First-principles data

r2SCAN+U shifted to the HSE06 gap predicts that Na2CrSiO4(CO3) in P21/m has a refractive index at 589 nm in a direction 45° from the a axis of 1.77, a refractive index at 589 nm at 44° to the c axis of 1.96 and a refractive index nb at 589 nm of 2.12.